Computed values

Q: What does HSE06 give for a random alloy of Cu2HgGe0.133Sn0.867S4 (I-42m)?
A: The calculated bowing parameter b of the energy gap is 0.03 eV.

Q: What does HSE06 give for a random alloy of Bi₂Te₁.₁₃₃Se₁.₈₆₇ (R3̄m, no. 166)?
A: The calculated bowing parameter b of the energy gap is 0.30 eV.